DFT results

Crystal & Space group & Functional & Remark & Result \\
\hline
Ba2CaF6 & Immm & DFT-r2SCAN & - & unit cell volume 315.9 Å³; number of formula units Z 2 \\
Cs3VSe4 & Pnma & DFT-r2SCAN & - & conventional cell volume 1234 Å³; number of atoms in the cell 32; volume per atom 38.56 Å³ \\
Ga2In2Se3Te3 & P2/m & vdW-DF3-opt1 & doubtful: it relaxed to a cell whose proportions differ from the given one's by over 8% & volume of the conventional unit cell 258.5 Å³; number of formula units Z 1; volume per atom 25.85 Å³ \\
HfRuPdGa & I-4m2 & TM & - & unit cell volume 123.1 Å³; number of formula units Z 2; volume per atom 15.38 Å³ \\
CaC2O4Cl2 & Fdd2 & DFT-PBE & - & unit-cell volume 1598 Å³; number of atoms in the cell 72 \\
SrFeAsH & P4/nmm & DFT-r2SCAN & - & cell volume 144.4 Å³; number of atoms in the cell 8; volume per atom 18.05 Å³ \\
AgCd2AlS4 & I-42m & PET-MAD-S 1.6+D3(BJ) (machine-learned potential) & - & unit-cell volume (16 atoms) 365.6 Å³ \\
LaTaO4 & Cmc21 & PET-MAD-S 1.6 (machine-learned potential) & - & unit-cell volume 326.8 Å³; number of formula units Z 4 \\